Computed values

Formula & Space group & Method & Result \\
\hline
HgZn2SSe2 & I-4m2 & Stillinger-Weber (force field) & volume of the conventional unit cell 282.3 Å³; number of atoms in the cell 12 \\
K4NaLiB2P4 & Cm & AM05 & unit cell volume (24 atoms) 621.5 Å³ \\
Li2Mg3Hg3SiS9 & Cm & r²SCAN & unit cell volume (36 atoms) 815.8 Å³ \\
Be3Sb2P4 & P-1 & r2SCAN+rVV10 & cell volume V (72 atoms) 1400 Å³; volume per atom 19.44 Å³ \\
Sn2O4Se & P21/c & r2SCAN+rVV10 & conventional cell volume (Z = 10) 950.6 Å³ \\
Li-Ir-Al compound LiIrAl2 & Fm-3m & GGA-PBEsol & unit cell volume (16 atoms) 214.9 Å³; volume per atom 13.43 Å³ \\
Ba3SiO3 & I-42m & r²SCAN & unit cell volume 609.3 Å³; number of formula units Z 4; volume per atom 21.76 Å³ \\
Ta4C3O & Pm-3m & r²SCAN & unit cell volume 88.73 Å³; number of atoms in the cell 8 \\
NaAsS2 & P21/c & r2SCAN+rVV10 & volume of the unit cell (Z = 4) 366.2 Å³; volume per atom 22.89 Å³ \\
barium titanium oxide Ba2Ti2O5 & P4/mmm & r²SCAN & conventional cell volume 129.3 Å³; number of atoms in the cell 9; volume per atom 14.37 Å³ \\
molybdenum nickel silicide MoNiSi2 & P4/nmm & PET-OMat-S (machine-learned potential) & unit cell volume 105.2 Å³; number of atoms in the cell 8; volume per atom 13.16 Å³ \\
SrCuGe & P63/mmc & PET-OMAD-S (machine-learned potential) & unit cell volume 135.9 Å³; number of atoms in the cell 6 \\
potassium rubidium silver antimonide KRb2Ag3Sb2 & R-3m & PET-MAD-S 1.6 (machine-learned potential) & unit cell volume (hexagonal axes, Z = 3) 805.3 Å³; volume per atom 33.56 Å³ \\
ordered Sc0.8In0.2N & I4/m & PET-OMAD-S (machine-learned potential) & conventional cell volume (20 atoms) 228.4 Å³ \\
chromium diantimonide & Fdd2 & SevenNet-0 (machine-learned potential) & cell volume V (Z = 8) 548.1 Å³ \\
Cr-Ni-Rh compound CrNi2Rh & P4/mmm & GGA-PBEsol & unit cell volume 46.12 Å³; number of formula units Z 1 \\
Mg-Sc-Co-Ni compound MgScCo2Ni2 & Imm2 & HSE06 & cell volume V 168.1 Å³; number of atoms in the cell 12; volume per atom 14.01 Å³ \\
MgHgSeTe & Cm & GGA-PBE & cell volume V (8 atoms) 255.0 Å³ \\
strontium bismuth fluoride Sr4Bi3F17 & P1 & r²SCAN & volume of the conventional unit cell (48 atoms) 686.9 Å³ \\
tricopper arsenide & Pm-3m & PET-MAD-S 1.6 (machine-learned potential) & cell volume V (Z = 1) 91.99 Å³ \\
VTa4MoC6 & P-3m1 & HSE06 & cell volume 126.0 Å³; number of formula units Z 1; volume per atom 10.50 Å³ \\
cobalt gallium boride Co21Ga2B6 & Fm-3m & GGA-PBEsol & unit cell volume 1109 Å³; number of formula units Z 4 \\
tellurium-I & - & PBE+D4+SOC & unit cell volume 96.30 Å³; number of atoms in the cell 3 \\
ScPt4Zn11 & P4/mmm & GGA-PBEsol & unit cell volume 226.4 Å³; number of formula units Z 1 \\